DFT results

trigonal TiMoSe₃Te in No. 156; rVV10; lowest Γ-point phonon frequency excluding acoustic modes (imaginary reported as negative) 22.26 1/cm
orthorhombic Ti₄AuAg in No. 65; DFT-r2SCAN; lowest Γ-point phonon frequency excluding acoustic modes (imaginary reported as negative) 56.24 1/cm
Ta8Pd in I4/mmm; DFT-r2SCAN; lowest Γ-point phonon frequency excluding acoustic modes (imaginary reported as negative) 90.70 1/cm
LaYPt2 in Amm2; DFT-r2SCAN; lowest Γ-point phonon frequency excluding acoustic modes (imaginary reported as negative) 65.85 1/cm
monoclinic Y₂Ge₂O₇ in No. 12, ε_biax = +2% in the (001) plane, all other strains zero; CHGNet 0.3.0+D3(BJ) (machine-learned potential); lowest Γ-point phonon frequency excluding acoustic modes (imaginary reported as negative) 63.57 1/cm
orthorhombic BiNbO₄ in No. 60; DFT-r2SCAN; lowest Γ-point phonon frequency excluding acoustic modes (imaginary reported as negative) -50.83 1/cm; orientationally averaged electronic relative permittivity εr,∞ 5.740; long-wavelength refractive index n∞ averaged over polarisation directions 2.396
SiO2 in P21/c; DFT-r2SCAN; lowest Γ-point phonon frequency excluding acoustic modes (imaginary reported as negative) 27.29 1/cm; orientationally averaged electronic relative permittivity εr,∞ 2.208; long-wavelength refractive index n∞ averaged over polarisation directions 1.486; vs measured: SiO2 (amorphous): electronic permittivity = 2.25; SiO2 (quartz, P3121): refractive index = 1.552 (single crystal, at 515 nm)
cubic Pd₇Cd in No. 225; GFN1-xTB (tight binding); lowest Γ-point phonon frequency excluding acoustic modes (imaginary reported as negative) 67.89 1/cm